Simulation summary

We ran r2SCAN meta-GGA on Li2AuSn2 (space group I41/amd) and found that its first-neighbor distance r(Li–Au) is 2.72 Å and its first-neighbor distance r(Au–Sn) is 2.75 Å.

When YInAl2 (space group P4/mmm, no. 123) is calculated with r2SCAN meta-GGA, the average Y Bader charge is 1.34 e, the average In Bader charge is -0.75 e and the average Al Bader charge is -0.29 e.

We ran DD-RSH-CAM on Mg3Nb2O8 (space group C2/m, no. 12) and found that its energy at which optical absorption first reaches 10 per micrometre is 8.063 eV, its R(589 nm) is 8.341 %, its RI at 589 nm is 1.812, its extinction coefficient k at 589 nm is 0.000, its RI at 193 nm is 2.072 and its extinction coefficient k at 193 nm is 0.000.

We ran r2SCAN+rVV10 on SrHI (space group P4/nmm, no. 129) and found that its zz component of the Sr electric-field-gradient tensor in its principal axis system is 3.61 ×10²¹ V/m², its η of the EFG at Sr is 0.00, its size of the Sr NMR quadrupolar coupling C_Q is 26.6 MHz, its frequency of the uppermost Sr NQR line is 4.43 MHz, its zz component of the H electric-field-gradient tensor in its principal axis system is -0.051 ×10²¹ V/m² and its η of the EFG at H is 0.00.

We ran r2SCAN+rVV10 on C10H16Cu3N10Zn (space group P-1, no. 2) and found that its magnetic moment per atom is 0.03 μB per atom.

We ran r2SCAN + SOC on Bi7ScTi6O24 (space group P1, no. 1) and found that its SOC-corrected r2SCAN band gap is 2.46 eV.

When Cd2Zn3O5 (space group Cm, no. 8) (under uniaxial strain of -2.4% in the [100] direction) is calculated with r2SCAN+D4+SOC, the calculated band-gap energy is 0.47 eV. In experiments on Cd0.4Zn0.6O (alloy, wurtzite, P63mc), the optical gap is 2.95 eV (direct, electrodeposited polycrystalline film, optical transmission).

When NiRh6Ga (space group C2/m, no. 12) is calculated with r2SCAN meta-GGA, the Ni magnetic moment is 0.92 μ_B.

We ran r2SCAN meta-GGA on Fe5(PO4)4 (space group P-1, no. 2) and found that its thermal-conductivity-weighted median phonon mean free path at room temperature from r2SCAN BTE calculations is 24.6 nm and its four-phonon scattering rate of heat-carrying phonons normalized to their total rate at room temperature (Boltzmann equation, r2SCAN functional) is 15.0 %.

We ran r2SCAN+rVV10 on PtHf2S5 (space group P63/mmc, no. 194) and found that its calculated band-gap energy is 0.00 eV.

We ran r2SCAN meta-GGA on BaRh6Ga12 (space group R-3m) and found that its G-modulus is 47.2 GPa, its modulus of elasticity in tension is 124 GPa, its lateral contraction ratio ν is 0.31, its crystal density is 8.17 g/cm³, its bulk modulus of elasticity is 111 GPa and its universal elastic anisotropy index is 0.33.

When SnSi2 (space group I-4m2, no. 119) is calculated with evGW0@r2SCAN, the calculated minimum vertical band gap is 0.766 eV.

We ran r2SCAN+rVV10 on sulvanite-type Cu3VTe4 (space group P-43m, no. 215) and found that its band gap pressure coefficient is -12.7 meV/GPa, its calculated derivative of the band gap with respect to ln V is 0.47 eV, its calculated derivative of the smallest direct gap with respect to ln V is -0.10 eV and its bulk modulus of elasticity is 37.0 GPa.

When Ba8Mo8O23 (space group P4/mmm, no. 123) is calculated with r2SCAN meta-GGA, the calculated band-gap energy is 0.00 eV.

When Sr2PdAuAl4 (space group Amm2) is calculated with r2SCAN meta-GGA, the unscreened Drude plasma energy is 4.32 eV, the smallest principal value of unscreened ħω_p is 3.64 eV, the position of the lowest plasmon resonance is 12.44 eV, the LSPR quality factor −ε′/ε″ (λ = 633 nm) is 0.31, the solar-weighted absorptance of an optically thick sample is 42 % and the visible light transmittance of a 10 nm film is 39 %.

We ran r2SCAN+D3(BJ)-ATM on neutral V_{P} in Ba2AuP (space group R-3m, no. 166) (28-atom host supercell, chemical potentials taken from the elemental phases) (remark: doubtful) and found that its defect formation energy is 2.43 eV.

When CrFe7 (space group I4/mmm, no. 139) is calculated with r2SCAN meta-GGA, the zz component of the Cr electric-field-gradient tensor in its principal axis system is 1.35 ×10²¹ V/m², the η of the EFG at Cr is 0.00, the size of the Cr NMR quadrupolar coupling C_Q is 4.91 MHz and the frequency of the uppermost Cr NQR line is 2.45 MHz.

We ran HSE06 hybrid DFT on MoSi3C4 (space group Pmm2, no. 25) (Pm ordering) (remark: doubtful: it includes the strain energy of another functional's geometry) and found that its total energy with respect to the Pmm2-ordered phase is 0.008 meV/atom.

We ran r2SCAN meta-GGA on Y8GaSe4S3 (space group R-3m) and found that its ρλ along the worst axis is 46.2 ×10⁻¹⁶ Ω m².

We ran r2SCAN meta-GGA on Sr3Hg2In9 (space group Immm, no. 71) and found that its volume per atom is 27.9 Å³ per atom.

When Sr3Cu2In9 (space group Immm, no. 71) is calculated with r2SCAN meta-GGA, the zz component of the Cu electric-field-gradient tensor in its principal axis system is -0.98 ×10²¹ V/m², the η of the EFG at Cu is 0.32, the size of the Cu NMR quadrupolar coupling C_Q is 5.24 MHz and the frequency of the uppermost Cu NQR line is 2.66 MHz.

We ran r2SCAN meta-GGA on Li3Mg13 (space group Amm2, no. 38) and found that its first-neighbor distance r(Li–Mg) is 3.09 Å and its shortest Mg–Mg distance is 3.09 Å.

When C_{N} in Li3BN2 (space group P21/c, no. 14) (4e site (0.07, 0.56, 0.78)) is calculated with r2SCAN with HSE06 band edges, the 300 K emission peak width (FWHM) for capture of a CBM electron by the 0 charge state is 0.63 eV.

When Cd3Sn2Se2Te3 (space group C2/m, no. 12) (+1.5% equibiaxial strain in (001)) is calculated with r2SCAN meta-GGA, the longest Cd bond length in the first coordination shell is 3.156 Å and the lattice strain perpendicular to the (001) planes is -1.195 %.